DFT results

Calculations on RhPtB<sub>2</sub> in C2/m, #12 with r2SCAN yield a total spin moment of 0.00 μB/formula unit.

With PBE+U, we obtain for BaSrCr<sub>4</sub>O<sub>8</sub> in Immm, #71 a net magnetic moment per formula unit of 0.00 μB.

With vdW-DF-cx, we obtain for HfTe<sub>5</sub> in Cmcm, #63 a magnetic moment of 0.00 μB per formula unit.

With r2SCAN, we obtain for Sc<sub>8</sub>GaC<sub>4</sub> in I4/m, #87 a total magnetic moment per formula unit of 1.81 μB.

Calculations on NaCu(SO<sub>4</sub>)F in C2/c, #15 with r2SCAN+U+rVV10 yield a net magnetic moment per formula unit of 0.00 μB.

Calculations on Ba<sub>3</sub>Nb<sub>2</sub>O<sub>8</sub> in R-3, #148 with r2SCAN yield a net moment per formula unit of 0.00 μB.

Calculations on Ni2GeO4 in Fd-3m with r2SCAN (remark: doubtful; other calculations of this phase find no net moment) yield a total magnetic moment per formula unit of 4.00 μB.

Calculations on SrCo<sub>3</sub>Ga<sub>2</sub> in P6/mmm, #191 with AM05 (remark: doubtful) yield a net moment per formula unit of 1.57 μB.

Calculations on Ca<sub>4</sub>Y<sub>8</sub>Co<sub>5</sub>Bi in Immm, #71 with r2SCAN yield a net moment of 0.00 μB/formula unit.

With r2SCANh, we obtain for Li2BeO2 in I-42d a magnetic moment per formula unit of 0.00 μB.

Calculations on GdPtCd in P-62m, #189 with r2SCAN yield a net magnetic moment per formula unit of 7.47 μB.

With PBEsol+U, we obtain for MnNF in Pmn2<sub>1</sub>, #31 a magnetic moment of 0.00 μB/formula unit.

With HSE06+D3, we obtain for Sc<sub>2</sub>TeSe<sub>2</sub> in R-3m, #166 a net moment of 0.00 μB per formula unit.

Calculations on TbMnMoO<sub>6</sub> in C2/m, #12 with r2SCAN+U (remark: 4f moments left out) yield a net moment per formula unit of 0.00 μB.

Calculations on MgMnSe<sub>2</sub> in I4<sub>1</sub>/amd, #141 with r2SCAN+rVV10 yield a magnetic moment per formula unit of 0.00 μB.

With r2SCAN, we obtain for Sr<sub>3</sub>Si<sub>2</sub>As<sub>4</sub> in C2/c, #15 a magnetic moment of 0.00 μB per formula unit.